r2SCAN run on Ir2Pt4InSn (P4/mmm) finished: bulk modulus B0 = 241 GPa
r2SCAN run on Ca8IrBi2 (C2/m) finished: bulk resistivity times mean free path along the axis where the product is largest = 86.8 ×10⁻¹⁶ Ω m², degree of transport spin polarisation = 30 %